α-arsenic(III) telluride | GGA-PBE | volume of the conventional unit cell: 605.8 Å³ | number of formula units Z: 4
Bi1 Sb1 Se3 (P2₁/m, no. 11) | GGA-PBEsol | unit cell volume (Z = 2): 292.9 Å³ | volume per atom: 29.29 Å³